Computed values

Ce2Pt3ZnSi4 (P-4m2); r²SCAN; convex hull distance ΔE_hull: 0.0 meV atom⁻¹; cohesive energy: 5.56 eV/atom; density of states at the Fermi energy: 0.56 per eV per atom; unrenormalized Sommerfeld coefficient γ0: 13.3 mJ/(mol K²); mass density: 9.70 g/cm³; formation energy per atom including spin-orbit coupling: -1.047 eV/atom
calcium tin selenide (CaSnSe3) (#148); r²SCAN+rVV10; S_vib(50 K): 27.0 J/(mol K); S_vib(100 K): 74.5 J/(mol K); S_vib(200 K): 145.5 J/(mol K); S_vib(298 K): 192.5 J/(mol K); S_vib(600 K): 277.5 J/(mol K); S_vib(1000 K): 341.0 J/(mol K)
ordered W0.5Mo0.5 (#67); GGA-PBEsol; lowest Γ-point phonon frequency excluding acoustic modes (imaginary reported as negative): 104.4 cm⁻¹; αV/3 (300 K): 4.740 ppm/K; average Grüneisen parameter at 300 K: 1.693; Cp at 300 K: 23.95 J/(mol K); entropy S at T = 298.15 K: 30.76 J/(mol K)
Mn-Ni-Al compound Mn3NiAl4 (#47); r²SCAN; convex hull distance ΔE_hull: 43 meV atom⁻¹; cohesive energy: 3.96 eV/atom; density of states at the Fermi energy: 0.45 per eV per atom; unrenormalized Sommerfeld coefficient γ0: 8.56 mJ/(mol K²); mass density: 5.22 g/cm³
Cr-Ni-Rh compound CrNiRh6 (#123); r²SCAN; convex hull distance ΔE_hull: 9 meV atom⁻¹; cohesive energy: 5.17 eV/atom; density of states at the Fermi energy: 0.92 per eV per atom; unrenormalized Sommerfeld coefficient γ0: 17.36 mJ/(mol K²); mass density: 11.35 g/cm³
ordered BaTe0.8Se0.2 (#71); r²SCAN+rVV10; S_vib(50 K): 19.6 J/(mol K); S_vib(100 K): 46.2 J/(mol K); S_vib(200 K): 78.4 J/(mol K); S_vib(298 K): 98.0 J/(mol K); S_vib(600 K): 132.6 J/(mol K); S_vib(1000 K): 158.0 J/(mol K)
zirconium titanium vanadium nitride (Zr2TiVN4) (#156), cell parameters taken from Zr2TiNbN4; PBEsol+DMFT; γel: 16.840 mJ/(mol K²)
strontium nickel platinum silicide (Sr2NiPt4Si3) (#115); r²SCAN; convex hull distance ΔE_hull: 103 meV atom⁻¹; cohesive energy: 5.35 eV/atom; density of states at the Fermi energy: 0.51 per eV per atom; unrenormalized Sommerfeld coefficient γ0: 12.0 mJ/(mol K²); mass density: 10.03 g/cm³; formation energy per atom including spin-orbit coupling: -0.837 eV/atom
copper zinc indium selenide (CuZn2InSe4) (#121); r²SCAN; isochoric molar heat capacity at 50 K: 72.0 J/(mol K); isochoric molar heat capacity at 100 K: 137.6 J/(mol K); isochoric molar heat capacity at 200 K: 180.0 J/(mol K); isochoric molar heat capacity at 298 K: 190.4 J/(mol K); isochoric molar heat capacity at 600 K: 196.8 J/(mol K); isochoric molar heat capacity at 1000 K: 198.4 J/(mol K)
Co-Ni-Al compound Co2NiAl (#225), +0.8% [111] uniaxial strain; PBEsol+DMFT; γel: 52.36 mJ/(mol K²)
Cd2ZrF8·6H2O (#15); r²SCAN+rVV10; S_vib(50 K): 44 J/(mol K); S_vib(100 K): 133 J/(mol K); S_vib(200 K): 313 J/(mol K); S_vib(298 K): 467 J/(mol K); S_vib(600 K): 806 J/(mol K); S_vib(1000 K): 1099 J/(mol K)
Ag2V3S6Te (P-62m), (10-10) surface, 9.4 Å film; PBEsol+DMFT; γel: 23.16 mJ/(mol K²)
manganese aluminium boride MAB phase (Mn2AlB2), biaxial ε∥ = +2.4%, (100) plane; PBEsol+DMFT; γel: 25.165 mJ/(mol K²)
rhombohedral antimony(III) selenide (Sb2Se3), temperature: 300; self-consistent phonons (a learned potential corrected by r²SCAN+D4, on DFT's structure as the potential relaxed it when warm); SCPH vibrational entropy S_vib at 300 K (r2SCAN-corrected potential): 220.0 J/(mol K); minimum T with no imaginary phonon modes (SCPH + r²SCAN-corrected MLIP): 0.0 K; degree of anharmonicity σ at 300 K from SCPH with a machine-learned potential corrected to r2SCAN, neglecting zero-point vibrations: 0.34; vs measured: Sb2Se3 (Pnma): standard entropy = 211.4 J/(mol K) (298 K)
Sr-Pd-Zn compound SrPdZn (#62); r²SCAN; isochoric molar heat capacity at 50 K: 37.5 J/(mol K); isochoric molar heat capacity at 100 K: 61.2 J/(mol K); isochoric molar heat capacity at 200 K: 71.1 J/(mol K); isochoric molar heat capacity at 298 K: 73.2 J/(mol K); isochoric molar heat capacity at 600 K: 74.4 J/(mol K); isochoric molar heat capacity at 1000 K: 74.7 J/(mol K)
Pd3TeS3Se2 (#8); PBEsol+DMFT; γel: 9.729 mJ/(mol K²)